Simulation summary

We ran r2SCAN on Rh5Pt (#65) and found that its shear modulus G is 150 GPa, its Young's modulus (Y) is 381 GPa, its Poisson ratio (ν) is 0.27, its volumetric mass density is 14.1 g cm⁻³, its incompressibility K is 281 GPa and its elastic anisotropy (universal index) is 0.25. We ran r2SCAN on TiCoNiRh (Pmmm) and found that its shear modulus G is 102 GPa, its Young's modulus (Y) is 262 GPa, its Poisson ratio (ν) is 0.29, its volumetric mass density is 8.91 g cm⁻³, its incompressibility K is 203 GPa and its elastic anisotropy (universal index) is 0.83. When Li3Au (#225) is calculated with r2SCAN, the shear modulus G is 10.1 GPa, the Young's modulus (Y) is 27.8 GPa, the Poisson ratio (ν) is 0.37, the volumetric mass density is 5.91 g cm⁻³, the incompressibility K is 36.5 GPa and the elastic anisotropy (universal index) is 13. When CoNi2Sn4 (#166) is calculated with r2SCAN, the shear modulus G is 49.3 GPa, the Young's modulus (Y) is 127 GPa, the Poisson ratio (ν) is 0.29, the volumetric mass density is 8.40 g cm⁻³, the incompressibility K is 101 GPa and the elastic anisotropy (universal index) is 0.24. When Zr2PdZn3 (#69) is calculated with r2SCAN, the shear modulus G is 47.3 GPa, the Young's modulus (Y) is 125 GPa, the Poisson ratio (ν) is 0.32, the volumetric mass density is 8.05 g cm⁻³, the incompressibility K is 116 GPa and the elastic anisotropy (universal index) is 0.83. We ran r2SCAN on Dy6Mn23 (#225) and found that its shear modulus G is 60 GPa and its Young's modulus (Y) is 139 GPa. When Dy3Sc2S7 (C2/m) is calculated with r2SCAN, the shear modulus G is 46.7 GPa, the Young's modulus (Y) is 119 GPa, the Poisson ratio (ν) is 0.27, the volumetric mass density is 5.25 g cm⁻³, the incompressibility K is 87.7 GPa and the elastic anisotropy (universal index) is 0.27. We ran r2SCAN on Sr2Sb2O2Se3 (#12) and found that its shear modulus G is 21.4 GPa, its Young's modulus (Y) is 55.0 GPa, its Poisson ratio (ν) is 0.28, its volumetric mass density is 5.30 g cm⁻³, its incompressibility K is 40.4 GPa and its elastic anisotropy (universal index) is 1.1. We ran r²SCAN+rVV10 on Bi2Po2Te (#160) and found that its shear modulus G is 19 GPa and its Young's modulus (Y) is 48 GPa. When Ca2MnIr4Si3 (#115) is calculated with r2SCAN, the shear modulus G is 64.1 GPa, the Young's modulus (Y) is 169 GPa, the Poisson ratio (ν) is 0.32, the volumetric mass density is 9.69 g cm⁻³, the incompressibility K is 159 GPa and the elastic anisotropy (universal index) is 0.14. When Li2B3C2N (Cmcm) is calculated with r2SCAN, the shear modulus G is 112 GPa and the Young's modulus (Y) is 268 GPa. When La2Pd4GaGe3 (#115) is calculated with r2SCAN, the shear modulus G is 34.9 GPa, the Young's modulus (Y) is 95.1 GPa, the Poisson ratio (ν) is 0.36, the volumetric mass density is 8.46 g cm⁻³, the incompressibility K is 115 GPa and the elastic anisotropy (universal index) is 1.1. When CrRh2Pt8 (#12) is calculated with r2SCAN, the shear modulus G is 96.3 GPa, the Young's modulus (Y) is 256 GPa, the Poisson ratio (ν) is 0.33, the volumetric mass density is 18.4 g cm⁻³, the incompressibility K is 245 GPa and the elastic anisotropy (universal index) is 0.35. We ran r²SCAN+rVV10 on K2SiSe3 (#2) and found that its shear modulus G is 9 GPa and its Young's modulus (Y) is 23 GPa. When Mg6SiO8 (#225) is calculated with r2SCAN, the shear modulus G is 121 GPa, the Young's modulus (Y) is 289 GPa, the Poisson ratio (ν) is 0.20, the volumetric mass density is 3.50 g cm⁻³, the incompressibility K is 159 GPa and the elastic anisotropy (universal index) is 0.11. When LaPaN2Te (I4mm) is calculated with r2SCAN, the shear modulus G is 39.7 GPa, the Young's modulus (Y) is 103 GPa, the Poisson ratio (ν) is 0.30, the volumetric mass density is 8.25 g cm⁻³, the incompressibility K is 82.9 GPa and the elastic anisotropy (universal index) is 3.2.